According to r²SCAN, tetragonal AgCu₅Se (P4/mmm, no. 123) has a volume of 14.2 Å³/atom. At the vdW-DF2 level, tetragonal ordered HgSe₀.₂Te₀.₈ (I4̄m2, no. 119) shows a volume of 37.1 Å³/atom. According to GGA-PBEsol, MgPbC4N4S4 (I-4) has a volume of 19.6 Å³/atom. According to r²SCAN, triclinic MnMgO₄ (P1̄, no. 2) has a volume of 11.8 Å³/atom. According to r2SCAN+rVV10, orthorhombic ordered GeSb₀.₅As₁.₅ (Pmc2₁, no. 26) has a volume of 25.2 Å³/atom. According to PET-OMat-S+D3(BJ) (machine-learned potential), YCr2AlO6 (R3) (R3 order with 12% unlike pairs) (remark: not the ground state) has a volume of 10.6 Å³/atom. At the HSE level, orthorhombic Mo₂NbZrGe₂ (Pmn2₁, no. 31) shows a volume of 16.6 Å³/atom. At the r²SCAN level, orthorhombic CaB₅O₇F₃ (Cmc2₁, no. 36) shows a volume of 10.3 Å³/atom. According to r2SCAN+rVV10, monoclinic Bi₂Ba₆NSe (P2₁/c, no. 14) has a volume of 38.7 Å³/atom. At the LDA level, CsRbMgCrH6 (P3m1) (spins ferromagnetic) shows a volume of 15.4 Å³/atom. According to GGA-PBEsol, rhombohedral Fe₃VTa₂ (R3̄m, no. 166) (+4.5% (0001) biaxial strain) has a volume of 13.5 Å³/atom. According to HSE, NaFeSe2 (I-4m2) (remark: not the ground state; doubtful) has a volume of 23.4 Å³/atom. At the LDA level, rhombohedral Sn₂Si₇C (R3m, no. 160) (-1.5% (0001) biaxial strain) shows a volume of 19.4 Å³/atom. According to r²SCAN, CrNb15O13 (P4/mmm) has a volume of 12.8 Å³/atom. At the r²SCAN level, orthorhombic PtRh₅ (Amm2, no. 38) shows a volume of 14.0 Å³/atom. According to PET-OMAD-S (machine-learned potential), hexagonal ordered Mg₀.₇₅Zn₀.₂₅O (P6̄m2, no. 187) (under uniaxial strain of +1% in the [112̄0] direction) has a volume of 11.2 Å³/atom.